CdVCl4 [C2/m] / HSE06 hybrid DFT / largest absolute integrated magnetization in any V atomic sphere: 2.50 μB
F6Li2NaRu [R3] / HSE06 hybrid DFT / largest absolute integrated magnetization in any Ru atomic sphere: 0.66 μB
Cr4LaO12Y3 [Pm] / HSE06 hybrid DFT / largest absolute integrated magnetization in any Cr atomic sphere: 2.40 μB
Bi2ZnMnO6 [R3] / HSE06 hybrid DFT / largest absolute integrated magnetization in any Mn atomic sphere: 2.63 μB
CoCu3O16P4 [Pm] / HSE06 hybrid DFT / largest absolute integrated magnetization in any Co atomic sphere: 3.08 μB / largest absolute integrated magnetization in any O atomic sphere: 0.12 μB
Ge2MnO6 [C2/c] / HSE06 hybrid DFT / largest absolute integrated magnetization in any Mn atomic sphere: 2.54 μB
F6InMnNa [P42nm] / HSE06 hybrid DFT / largest absolute integrated magnetization in any Mn atomic sphere: 4.28 μB
CsF5V [C2/c] / HSE06 hybrid DFT / largest absolute integrated magnetization in any V atomic sphere: 0.77 μB
CdF6NiRb2 [Fm-3m] / HSE06 hybrid DFT / largest absolute integrated magnetization in any Ni atomic sphere: 1.76 μB
CaCl6Li2Mn [R3] / HSE06 hybrid DFT / largest absolute integrated magnetization in any Mn atomic sphere: 4.51 μB
CsF9Ni2Ra2 [R3m] / HSE06 hybrid DFT / largest absolute integrated magnetization in any Ni atomic sphere: 1.74 μB
B4CuO10Tm2 [P21/c] / HSE06 hybrid DFT (remark: 4f moments left out) / largest absolute integrated magnetization in any Cu atomic sphere: 0.75 μB
RbMn2PuCl8 [R32] / HSE06 hybrid DFT / largest absolute integrated magnetization in any Pu atomic sphere: 4.74 μB / largest absolute integrated magnetization in any Mn atomic sphere: 4.27 μB
Cr3SeBr7 [P3m1] / HSE06 hybrid DFT / largest absolute integrated magnetization in any Cr atomic sphere: 2.98 μB / largest absolute integrated magnetization in any Se atomic sphere: 0.25 μB
CuLu2O4 [I4/mmm] / HSE06 hybrid DFT / largest absolute integrated magnetization in any Cu atomic sphere: 0.65 μB
TlBi2NiO6 [R3] / HSE06 hybrid DFT / largest absolute integrated magnetization in any Ni atomic sphere: 1.75 μB / largest absolute integrated magnetization in any O atomic sphere: 0.20 μB / largest absolute integrated magnetization in any Bi atomic sphere: 0.10 μB